Calculated properties

PBEsol, with HSE06's band energies run on AgZn2AlO4 (#121) finished: acoustic phonon contribution to electron resistivity (to the nearest 5%) = 15 %, electron transport lifetime τ_tr = 29 fs, electron mobility along the highest-mobility axis (full matrix elements) = 170 cm²/(V s), magnitude of the thermoelectric power α for electron doping of 10¹⁸ cm⁻³ within that model = 300 μV K⁻¹, HSE06 electron DOS effective mass = 0.30 mₑ, basal-plane electron mobility (tetragonal, trigonal or hexagonal crystal) = 170 cm²/(V s)
DFT-r2SCAN run on V3Ge0.25Ga0.75 (#223), random alloy finished: mean magnitude of m_s(V) inside atomic spheres = 1.16 Bohr magnetons
r2SCAN+U run on Hg2NpBr4 (#2) finished: total magnetic moment per atom = 0.57 μB per atom
r2SCAN+rVV10 shifted to the HSE06 gap run on Y2HfS5 (#63) finished: n_a(589 nm) = 2.48, n_b(589 nm) = 2.53, RI at 589 nm (along c) = 2.60
r2SCAN + SOC run on ErSCl (#59), holes finished: thermoelectric power (TEP) at 300 K with doping of 1e+18 per cubic centimetre = 532 μV K⁻¹, thermoelectric power (TEP) at 300 K with doping of 1e+19 per cubic centimetre = 334 μV K⁻¹, thermoelectric power (TEP) at 300 K with doping of 1e+20 per cubic centimetre = 144 μV K⁻¹, thermoelectric power (TEP) at 300 K with doping of 1e+21 per cubic centimetre = 50 μV K⁻¹
DFT-r2SCAN run on Zn2InSn2 (#127) finished: ρλ figure of merit along the worst transport axis = 11.0 ×10⁻¹⁶ Ω m²
DFT-r2SCAN run on ordered In0.5Al0.5MoO4 (#164), +1% (0001) biaxial strain, out-of-plane dimension fixed finished: lowest q = 0 optical phonon frequency ν_opt (minus sign if imaginary) = 28.12 cm⁻¹, orientationally averaged electronic relative permittivity ε_r,∞ = 3.442, static refractive index n(0) averaged over directions = 1.855, double refraction (n_e − n_o) = -0.090
DFT-r2SCAN run on Ti2V2Ni (I4/mmm) finished: ε′(633 nm) = -4.5, imaginary relative permittivity (2nk) at 633 nm = 24
DFT-r2SCAN run on Y2FeIr3P4 (#115) finished: electronic density of states N(E_F) with SO coupling = 0.47 per eV per atom, E_coh (SOC) = 5.56 eV atom⁻¹
DFT-r2SCAN run on Sc2RhAl (F-43m) finished: hull distance = 89 meV per atom, cohesive energy E_c = 4.98 eV atom⁻¹, volumetric mass density = 5.35 g/cm^3
DFT-HSE06 run on AgPdP2O7 (C2) finished: calculated smallest direct band-gap energy E_g,dir = 0.91 eV
DFT-r2SCAN run on Sr3CaIr2O9 (P-3m1), (01-11) surface (remark: perhaps lowered by a distortion) finished: surface energy = 1.16 J/m2